Hole-type charge carriers in Bi2SeS2 in Immm, #71 was studied in HSE06 + SOC, where its highest power factor over relaxation time (300 K) equals 13 ×10¹⁰ W/(m K² s), its highest power factor over relaxation time (600 K) equals 35 ×10¹⁰ W/(m K² s) and its highest power factor over relaxation time (900 K) equals 51 ×10¹⁰ W/(m K² s).

SrCa2P in R-3m, #166 was studied in r2SCAN+rVV10, where its unscreened plasma energy of free electrons equals 1.84 eV, its least unscreened plasma energy over polarisations equals 1.64 eV, its lowest plasmon equals 9.37 eV, its plasmonic quality −ε1/ε2 at 633 nm equals 0.24, its sunlight absorbed by an opaque piece equals 59 % and its daylight through a 10 nm film equals 67 %.